Calculated properties

crystal  symmetry  theory  avg. distance from Te to its 3 NNs [Å]
Hf3TaS6Te2  C2/m, #12  r2SCAN+D3(BJ)  2.845